Cs4Mg3F10 in I4/mmm; r2SCAN+rVV10; unit cell volume (Z = 2): 541.3 Å³
AlN in Fm-3m; WC; cell volume V (Z = 4): 67.11 Å³; volume per atom: 8.389 Å³
Mg2LaTaO6 in R-3; MACE-MPA-0+D3(BJ) (machine-learned potential); cell volume (hexagonal axes, 30 atoms): 387.8 Å³
Mo3Ru3Ga2 in R3m; PET-MAD-S 1.6 (machine-learned potential); unit cell volume (hexagonal axes): 347.1 Å³; number of formula units Z: 3
BeZnB in F-43m; SevenNet-l3i5 (machine-learned potential); unit-cell volume: 126.7 Å³; number of atoms in the cell: 12
Sc6Bi2Se11S in Pm; r2SCAN meta-GGA; unit cell volume: 481.2 Å³; number of formula units Z: 1
GaAl3N3As in Pm; DFT-LDA; cell volume V (Z = 1): 102.6 Å³
AuCuGa2Te4 in I-42m; WC; cell volume V: 451.2 Å³; number of formula units Z: 2
SnGeSiO6 in P312; rigid-ion Morse (force field); cell volume: 89.13 Å³; number of atoms in the cell: 9; volume per atom: 9.903 Å³
Mn3N in P6_322; DFT (PBEsol) (remark: not the ground state); cell volume V (8 atoms): 75.06 Å³
In2AlPSb2 in I-4m2; DFT (PBEsol); cell volume V (12 atoms): 354.2 Å³; volume per atom: 29.51 Å³
Na6Cd7S10 in Cm; r2SCAN+rVV10; unit cell volume: 1068 Å³; number of atoms in the cell: 46
LiCoBr2F in Amm2; r2SCAN+U; cell volume (10 atoms): 198.3 Å³
ordered Cd0.25Zn0.75O in Amm2; DFT (PBE); volume of the unit cell: 225.8 Å³; number of atoms in the cell: 16
TlFeO2 in R-3c; r2SCAN+rVV10; unit-cell volume (hexagonal axes, Z = 12): 749.3 Å³; volume per atom: 15.61 Å³
B1 indium monoarsenide; DFT-LDA; unit-cell volume (8 atoms): 176.3 Å³
Fe6Ga5 in C2/m; r2SCAN meta-GGA; unit-cell volume (Z = 4): 578.2 Å³
SnGe2CSi8 in P1; DFT (PBEsol); volume of the unit cell (Z = 1): 232.0 Å³
In2Ga3P2As3 in Imm2; HSEsol; unit cell volume: 466.5 Å³; number of formula units Z: 2; volume per atom: 23.32 Å³
AuSn in Pnma; HSE06 hybrid DFT; unit cell volume: 174.1 Å³; number of formula units Z: 4
BaZnSi in P6_3/mmc; r2SCAN meta-GGA; cell volume (Z = 2): 161.3 Å³
GeSi2 in Imm2; r2SCAN meta-GGA; conventional cell volume: 250.7 Å³; number of formula units Z: 4
ordered InP0.5As0.5 in P-4m2; DFT-LDA; unit-cell volume (8 atoms): 207.6 Å³
niobium(IV) oxide (NbO2) in Pnma; r2SCAN meta-GGA; cell volume: 152.0 Å³; number of atoms in the cell: 12; volume per atom: 12.67 Å³